crystal & symmetry & theory & vibrational entropy (50 K) [J/(mol K)] & vibrational entropy (100 K) [J/(mol K)] & vibrational entropy (200 K) [J/(mol K)] & vibrational entropy (298 K) [J/(mol K)] & vibrational entropy (600 K) [J/(mol K)] & vibrational entropy (1000 K) [J/(mol K)] \\
\hline
NbO2I & Pnma & r2SCAN+rVV10 & 12.0 & 34.4 & 73.6 & 103.6 & 165.2 & 214.0 \\
La$_2$Co$_2$AlC & Immm, #71 & DFT-r2SCAN & 24.0 & 69.6 & 141.6 & 192.0 & 289.2 & 363.6 \\
Fe$_3$AlSi$_2$ & P4/mmm, #123 & DFT-r2SCAN & 1.8 & 16.8 & 67.8 & 113.4 & 208.2 & 282.0 \\
Y$_6$IrO$_{12}$ & R$\bar{3}$, #148 & DFT-r2SCAN & 21 & 87 & 243 & 378 & 669 & 901 \\
Sr$_2$MgSb$_2$ & Cmc2$_1$, #36 & r2SCAN+rVV10 & 32.5 & 85.5 & 159.5 & 206.5 & 292.0 & 355.5 \\
gillespite-type BaCrSi$_4$O$_{10}$ & - & r2SCAN+U & 34 & 90 & 197 & 290 & 504 & 688 \\
Mg3BiSb & P21/m & r2SCAN+rVV10 & 31.0 & 74.5 & 142.5 & 188.5 & 273.0 & 336.0 \\
Rb$_5$SiO$_4$(OH) & C2/m, #12 & DFT-r2SCAN & 56 & 146 & 277 & 368 & 551 & 695 \\